First-principles data

Within r²SCAN+U+rVV10, rubidium potassium manganese chloride (Rb2KMnCl6) (space group P21/c) is found to have a total spin moment of 4.0 μB per formula unit. zinc vanadium fluoride (ZnVF6) (space group R-3m) was studied in DFT-PBEsol (remark: another spin order may be lower), where its total spin moment equals 1.00 μB per formula unit. Within DFT (LDA), L12 CrNi3 is found to have a total spin moment of 2.15 μB per formula unit. Within DFT-r2SCAN, Lu2O2(CN2) (space group P-3m1) is found to have a total spin moment of 0.00 μB per formula unit. Within DFT-r2SCAN, rubidium sodium nickel oxide (Rb2NaNiO3) (space group Amm2) is found to have a total spin moment of 0.00 μB per formula unit. Within DFT-r2SCAN, potassium yttrium sulfide (KYS2) (space group R-3m) is found to have a total spin moment of 0.00 μB per formula unit. Within r²SCAN+rVV10, La4IBrCl4 (space group Cm) is found to have a total spin moment of 0.00 μB per formula unit. SrNdAlGeO6 (space group P21/m) was studied in DFT-r2SCAN (remark: 4f moments left out), where its total spin moment equals 0.00 μB per formula unit. Within DFT-HSE06, cadmium iridium oxide (CdIrO3) (space group Cmcm) (remark: another spin order may be lower) is found to have a total spin moment of 1.00 μB per formula unit. iron iridium nickel boride (Fe2IrNi3B6) (space group Amm2) was studied in DFT-PBE (remark: another spin order may be lower), where its total spin moment equals 2.82 μB per formula unit. Within DFT-HSE06, barium titanium telluride (Ba3Ti2Te6) (space group I4/mmm) (remark: another spin order may be lower) is found to have a total spin moment of 2.01 μB per formula unit. yttrium rhodium silicide (YRhSi3) (space group I4mm) was studied in DFT-r2SCAN, where its total spin moment equals 0.00 μB per formula unit. Within DFT-r2SCAN, hexagonal CrSi2 is found to have a total spin moment of 0.00 μB per formula unit. Within DFT-r2SCAN, hafnium nickel ruthenium antimonide (Hf2NiRuSb2) (space group I-42d) is found to have a total spin moment of 0.00 μB per formula unit. Within DFT-r2SCAN, TaV3B6C2 (space group P6/mmm) is found to have a total spin moment of 0.97 μB per formula unit. Within r²SCAN+rVV10, Cs2PtI4 (space group P42/mnm) is found to have a total spin moment of 0.00 μB per formula unit.